Simulation summary

| formula | space group | functional | result |
|---|---|---|---|
| Ce2Hf2O5Se2 | I4/mmm | DFT-r2SCAN | energy above hull (E_hull) 21 meV per atom; cohesion energy 6.95 eV atom⁻¹; ρ 7.22 g/cc; E_form (SOC) -3.316 eV atom⁻¹ |
| Sr3Cu2Sc2O5S2 | I4/mmm | DFT-r2SCAN | energy above hull (E_hull) 46 meV per atom; cohesion energy 5.61 eV atom⁻¹; ρ 4.83 g/cc |
| Ca3LaBi3 | P213 | r²SCAN+rVV10 | energy above hull (E_hull) 0.0 meV per atom; cohesion energy 3.79 eV atom⁻¹; ρ 6.47 g/cc; E_form (SOC) -1.125 eV atom⁻¹ |
| V2Pd9Sb | P4/mmm | DFT-r2SCAN | energy above hull (E_hull) 24 meV per atom; cohesion energy 4.37 eV atom⁻¹; ρ 10.78 g/cc; E_form (SOC) -0.300 eV atom⁻¹ |
| La5PtTe2 | Pbam | r²SCAN+rVV10 | energy above hull (E_hull) 47 meV per atom; cohesion energy 5.25 eV atom⁻¹; ρ 7.62 g/cc; E_form (SOC) -1.208 eV atom⁻¹ |
| K2YAcSe4 | P2/m | r²SCAN+rVV10 | energy above hull (E_hull) 23 meV per atom; cohesion energy 4.66 eV atom⁻¹; ρ 4.71 g/cc; E_form (SOC) -2.053 eV atom⁻¹ |
| LiCaRhH6 | F-43m | DFT-r2SCAN | energy above hull (E_hull) 0.0 meV per atom; cohesion energy 3.14 eV atom⁻¹; ρ 3.05 g/cc |
| FrLiSO3·2H2O | Cm | DFT-r2SCAN | energy above hull (E_hull) 47 meV per atom; ρ 3.67 g/cc; E_form (SOC) -1.462 eV atom⁻¹ |